crystal; space group; system; theory; lowest zone-centre optic mode frequency (negative when imaginary) [cm^-1]
Cu2LiSi; Fm-3m, cubic; -; AM05; 142.4
Ti2V4CN5; P3m1; -; PET-OMat-S (machine-learned potential); 106.9
ordered In0.6Al0.4P0.4Sb0.6; R3m, rhombohedral; +1.5% equibiaxial strain in (0001); GAM; 31.21
VPt2; Cmcm; -; DFT-PBEsol; 69.87